Simulation summary

Ba<sub>2</sub>TiZrO<sub>6</sub> (barium titanium zirconium oxide) (Fm-3m) | rigid-ion Morse (force field) | volume of the unit cell (40 atoms): 548.4 Å³
Ti<sub>5</sub>Pt<sub>3</sub> intermetallic (P-4m2) | PET-OMat-S (machine-learned potential) | volume of the unit cell (8 atoms): 126.3 Å³
Na<sub>2</sub>TiO<sub>2</sub>S (C2/c) | HSE06 | volume of the unit cell: 413.3 Å³ | number of formula units Z: 4
Zr3ZnC (Pm-3m) | r2SCAN | volume of the unit cell (5 atoms): 91.55 Å³